DFT results

compound & space group & system & method & remark & result \\
\hline
BaV$_3$O$_8$ & P2$_1$/m & - & r²SCAN+U & - & hole effective mass along the b axis 3.4 m_0 \\
Sc$_4$RhPd$_2$Ag & R$\bar{3}$m & - & DFT-r2SCAN & - & G 42.6 GPa; Young's modulus 114 GPa; negative ratio of transverse to axial strain 0.34; ρ 6.94 g/cm3; bulk modulus of elasticity 116 GPa; universal elastic anisotropy index 0.03 \\
K$_2$CdGeTe$_4$ & I$\bar{4}$2m & - & r²SCAN+rVV10 & - & V$_{zz}$ at the Ge nucleus -0.61 ×10²¹ V/m²; η of the EFG at Ge 0.00; magnitude of the Ge quadrupole coupling constant 2.89 MHz; maximum germanium nuclear quadrupole resonance (NQR) frequency 0.481 MHz; V$_{zz}$ at the Te nucleus 51.1 ×10²¹ V/m²; η of the EFG at Te 0.61 \\
GaAl$_7$Sb$_8$ & P3m1 & Sn-for-Al substitution (site 3 of 7), 1 in 21 & DFT (LDA) & doubtful: it includes the strain energy of another functional's geometry & substitution energy E$_{sub}$ 0.9 eV \\
La$_2$(CN$_2$)NCl & Cmmm & - & r²SCAN with spin–orbit coupling & - & energy separation of the spin-split valence bands 0.00 meV; spin-splitting parameter α of the valence band 0.00 eV Å; spin splitting Δ$_{CB}$ 0.00 meV; conduction-band spin-splitting constant α 0.00 eV Å \\
RbLuS2 & R-3m & (10-14) surface, ending in S over RbLu, from the bulk band edges & r²SCAN+rVV10 & - & valence band maximum below the vacuum level 4.8 eV \\
germanium(IV) fluoride (GeF$_4$) & I$\bar{4}$3m & at 2 GPa & vdW-DF-cx & without LO-TO splitting & highest phonon wavenumber at q = 0 (without LO–TO splitting) 705 cm⁻¹ \\
SiO$_2$(100) [I$\bar{4}$2d]/cubic Lu$_2$Ti$_2$O$_7$(110) junction, lattice match 2 & - & - & r²SCAN+rVV10 & - & shortest interatomic distance across the interface 1.59 angstrom \\
GdNiO$_2$ & C2/m & (100) surface plane & r²SCAN+U & - & valence band maximum below the vacuum level 3.4 eV \\
Ca$_2$GaSbO$_6$ & C2/m & - & HLE17 & doubtful & orientationally averaged effective hole mass (harmonic average) 1.966 m_0 \\
BaTeSe$_4$ & C2/c & - & r²SCAN+rVV10 & - & per-atom electron population of the occupied Ba(5p) states 6.0; mean energy of the filled barium 5p states measured from the Fermi level -13.23 eV; per-atom electron population of the occupied Te(5s) states 2.0; mean energy of the filled tellurium 5s states measured from the Fermi level -10.61 eV; per-atom electron population of the occupied Te(5p) states 3.7; mean energy of the filled tellurium 5p states measured from the Fermi level -2.82 eV \\
HgCdO$_2$ & C2/m & Hg self-interstitial & r²SCAN with HSE06 band edges & further charges may be stable; The perfect crystal gains by a distortion that a defect or a carrier set off in another calculation, so it is probably unstable at 0 K, and these numbers are for the undistorted form & charge-state transition level (+2/+1) referenced to the VBM 1.19 eV; charge-state transition level (+2/+1) under the CBM 0.75 eV; charge-state transition level (+1/0) referenced to the VBM 1.24 eV; charge-state transition level (+1/0) under the CBM 0.70 eV \\
Bi2ZnSe4 & C2/m & - & r²SCAN+rVV10 & - & hull distance 61 meV/atom; atomisation energy per atom 3.00 eV atom⁻¹; ρ 7.26 g/cm3; formation energy E$_f$ calculated with spin–orbit coupling (SOC) -0.414 eV atom⁻¹ \\
HfTi3Pd2 & P4mm & (110) surface, 4.4 Å film & r²SCAN+rVV10 & - & electron work function 4.2 eV \\
T′-La$_2$PdO$_4$ & I4/mmm & (103) surface plane, top layer half a plane of O, then O and La & DFT-r2SCAN & - & specific surface energy 1.0 J m⁻² \\
Sc4Ru5In & P4/mmm & - & DFT-r2SCAN & - & G 67.2 GPa; Young's modulus 176 GPa; negative ratio of transverse to axial strain 0.31; ρ 8.13 g/cm3; bulk modulus of elasticity 157 GPa; universal elastic anisotropy index 0.07 \\